DFT results

DFT (r2SCAN) run on RbPdCrF6 in F-43m finished: unit-cell volume = 547.9 Å³, number of atoms in the cell = 36
DFT (r2SCAN) run on CoHf3Te6 in R-3 finished: unit-cell volume (hexagonal axes, 30 atoms) = 812.7 Å³
B3LYP run on NaLa2AgTe4 in P2/m finished: unit-cell volume = 281.4 Å³, number of atoms in the cell = 8, volume per atom = 35.18 Å³
SevenNet-l3i5+D3(BJ) (machine-learned potential) run on SnSi3O8 in Immm finished: unit-cell volume = 214.1 Å³, number of formula units Z = 2, volume per atom = 8.919 Å³
r2SCAN+D3(BJ) run on β1-Cu3Al finished: unit-cell volume = 189.0 Å³, number of atoms in the cell = 16
r2SCAN+rVV10 run on Sr16NiGa4Si27 in P-6m2 finished: unit-cell volume = 1084 Å³, number of atoms in the cell = 48, volume per atom = 22.58 Å³
r2SCAN+rVV10 run on Ce3Au3Sb4 in I-43d finished: unit-cell volume = 1025 Å³, number of formula units Z = 4, volume per atom = 25.62 Å³
DFT (PBEsol) run on Ba6Sr2MgCa3 in Imm2 finished: unit-cell volume (Z = 2) = 1160 Å³
r2SCAN+rVV10 run on Lu2NCl3 in C2/m finished: unit-cell volume (24 atoms) = 505.7 Å³
MS1 run on Mg2Al2O5 in Ima2 finished: unit-cell volume (Z = 4) = 350.5 Å³, volume per atom = 9.737 Å³
HSE06+D3(BJ) run on NS2O in P-1 finished: unit-cell volume (16 atoms) = 297.0 Å³, volume per atom = 18.56 Å³
AM05 run on HfGaB4 in Immm finished: unit-cell volume (12 atoms) = 115.3 Å³